crystal  symmetry  case  functional  result
Ni4PdPt4  I4/mmm  -  r2SCAN  electronic DOS at the Fermi energy 1.20 per eV per atom
Ti7W(CO3)16  P-1  -  r2SCAN  max. atomic moment 0.69 μB; magnetization 0.00 T; ferromagnetic stabilization energy relative to the lowest competing magnetic order -7 meV per magnetic atom
ordered Ga0.75Al0.25N  Pm  300 K  r2SCAN  Λ_median of heat-carrying phonons 610 nm; thermal-conductivity-weighted median phonon group velocity 4.3 km/s; median heat-carrier lifetime 130 ps
manganese bismuth telluride (Bi2MnTe4)  R-3m  (0001) facet, top layer Te, then Bi  r²SCAN+rVV10  out-of-plane displacement of outer tellurium atoms (positive away from the slab centre) -0.02 Å